Computed values

tetragonal SrMgAg5 (No. 119), -1% isotropic strain within the (001) plane
functional: HSE06 hybrid DFT
calculated bandgap energy: 0.00 eV

rhombohedral Sc2RuAlO6 (No. 148)
functional: r2SCAN meta-GGA
calculated bandgap energy: 0.59 eV

trigonal K2AlO2F (No. 164)
functional: HSE06 hybrid DFT
calculated bandgap energy: 6.00 eV

YWB4 (Cmmm)
functional: HSE06 hybrid DFT
calculated bandgap energy: 0.00 eV